Calculated properties

antiperovskite AlCe3N; r2SCAN; cell volume: 119.9 Å³; number of formula units Z: 1; volume per atom: 23.98 Å³
cubic Zn2RuSc (No. 225); r2SCAN; cell volume: 241.8 Å³; number of atoms in the cell: 16; volume per atom: 15.11 Å³
trigonal CrCdTlI6 (No. 149); SevenNet-0 (machine-learned potential); cell volume: 372.5 Å³; number of formula units Z: 1
orthorhombic AgNiSr (No. 62); r2SCAN; cell volume: 262.7 Å³; number of formula units Z: 4
BaTl2Bi2S2 (R-3m); r²SCAN+rVV10; cell volume (hexagonal axes, Z = 3): 688.4 Å³; volume per atom: 32.78 Å³
rhombohedral RhNb4 (No. 166); r2SCAN; cell volume (hexagonal axes, 15 atoms): 255.8 Å³
Ba3SrTe4 (Pm-3m); PBEsol; cell volume: 325.0 Å³; number of atoms in the cell: 8
tetragonal TaP (No. 109); PBEsol; cell volume: 123.6 Å³; number of formula units Z: 4